We ran PBEsol on Cd2Mn3O8 (R-3m) and found that its unit-cell volume (hexagonal axes, 39 atoms) is 438.0 Å³.
When YSc3AlN5 (Cm) is calculated with SevenNet-0 (machine-learned potential), the unit cell volume (20 atoms) is 233.6 Å³.